Within GGA-PBEsol, MgZnPb4Sn2Se4S4 (space group Pm) is found to have a mean interatomic distance between magnesium and its 6 nearest neighbouring atoms of 2.734 Å and a mean interatomic distance between zinc and its 6 nearest neighbouring atoms of 2.727 Å.